compound & space group & case & theory & remark & average electron effective mass [m_e] \\
\hline
BaLiBi & P6$_{3}$/mmc & strained +3.6% in shear between [0001] and [1$\bar{1}$00] & PBEsol & doubtful & 0.30 \\